Computed values

compound  space group  theory  direct absorption onset at α = 1 μm⁻¹ [eV]  computed absorption onset energy minus bandgap [eV]  direct absorption onset at α = 10 μm⁻¹ [eV]  direct absorption coefficient at 589 nm [per μm]  ideal solar conversion efficiency of a 0.5 micron thick PV cell without phonon-assisted absorption [%]
Na3NbF8  C2/c  r2SCAN shifted to the HSE06 gap  6.60  0.35  7.34  0.00  0.0
K4GaBr7  C2  r2SCAN+rVV10 shifted to the HSE06 gap  4.08  0.13  4.41  0.00  0.0